First-principles data

LaAgCu2F8 (I-4) by r2SCAN meta-GGA → electron effective mass for density of states calculations 6.0 m0, effective density of states at the conduction band edge at 300 K 3.7e+20 cm⁻³, spacing of the two lowest conduction bands in the spin channel of the CBM 0.08 eV, exchange splitting between the conduction band minima of the two spin channels 2.18 eV, hole effective mass 8.4 m0, mdh* 14 m0
AlS (Pnnm) by r2SCAN meta-GGA → electron effective mass for density of states calculations 4.7 m0, effective density of states at the conduction band edge at 300 K 2.5e+20 cm⁻³, energy difference between the first and second conduction bands 0.00 eV, hole effective mass 0.98 m0, mdh* 1.5 m0, valence-band effective DOS at 300 K 4.6e+19 cm⁻³
YZr5Si5O20(PO4) (C222) by r2SCAN meta-GGA → electron effective mass for density of states calculations 3.7 m0, effective density of states at the conduction band edge at 300 K 1.8e+20 cm⁻³, energy difference between the first and second conduction bands 0.28 eV, hole effective mass 5.2 m0, mdh* 3.4 m0, valence-band effective DOS at 300 K 1.6e+20 cm⁻³
Li2CrVO4 (C2/m) by r²SCAN+U → electron effective mass for density of states calculations 2.3 m0, effective density of states at the conduction band edge at 300 K 8.7e+19 cm⁻³, spacing of the two lowest conduction bands in the spin channel of the CBM 1.55 eV, exchange splitting between the conduction band minima of the two spin channels 0.94 eV, hole effective mass 3.4 m0, mdh* 6.6 m0